PET-OMAD-S+D3(BJ) (machine-learned potential) run on Li2Ga2SeSTe2 (space group P1, no. 1) finished: vt (polycrystal) = 1.831 km s⁻¹, θD from the mean sound velocity = 212.2 K
r²SCAN + SOC run on Ba3SnO (space group Imma, no. 74) (remark: The undoped crystal's own electrons and holes change the coefficient by 10 μV/K or more up to 10¹⁹ per cm³ at 300 K, up to 10²⁰ at 600 K and up to 10²⁰ at 900 K, and the second set's often at heavier doping and lower temperature too. Those values hang on the gap, and on giving electrons and holes the same relaxation time. r2SCAN can close a real gap) finished: σcc/τ at zero doping and T = 300 K = 1.9 ×10¹⁸ per Ω m s, σcc/τ at zero doping and T = 600 K = 4.8 ×10¹⁸ per Ω m s, σcc/τ at zero doping and T = 900 K = 8.0 ×10¹⁸ per Ω m s
MACE-MPA-0+D3(BJ) (machine-learned potential) run on CaPbP2O8 (space group C2/c, no. 15) finished: ΔHf = -2.4 eV atom⁻¹
DFT (r2SCAN) run on Ca5Pd4 (space group Pnma, no. 62) finished: ΔHf = -0.6 eV atom⁻¹
r²SCAN+rVV10 run on C32H30N6O6V2 (space group P-1, no. 2) finished: electron band mass = 5.60 m0
DFT (r2SCAN) run on Mg3ZnSTe3 (space group R3m, no. 160) finished: lowest zone-center optical phonon frequency (negative if imaginary) = 61.62 cm^-1
hybrid DFT (HSE06) run on CaTiTa(PO4)3 (space group R3c, no. 161) finished: computed direct band gap = 2.04 eV
DFT (r2SCAN) run on SrTe2F11 (space group Ibam, no. 72) finished: energy offset ΔE to the next same-spin valence band = 0.02 eV
PET-OMat-S (machine-learned potential) run on FeNi2W (space group P4/mmm, no. 123) finished: ΔHf = 0.0 eV atom⁻¹
DFT (r2SCAN) run on Ca3La2Mg4 (space group P-3m1, no. 164) finished: density of states at the Fermi energy = 0.91 per eV per atom
DFT (r2SCAN) run on BaZnB2O5 (space group C2, no. 5), at 300 kelvin finished: median speed of the phonons responsible for heat conduction along the easiest heat-flow direction = 2.5 km s⁻¹, median relaxation time τ of the heat carriers in the direction of maximum thermal conductivity = 7.1 ps
SevenNet-l3i5 (machine-learned potential) run on Sr2AuO2I (space group R-3m, no. 166) finished: elastic stiffness c44 = 10.84 GPa, Poisson's ratio from the Hill-averaged bulk and shear moduli = 0.346, longitudinal wave velocity of the polycrystalline aggregate = 3.408 km s⁻¹, vt (polycrystal) = 1.653 km s⁻¹, θD from the mean sound velocity = 188.2 K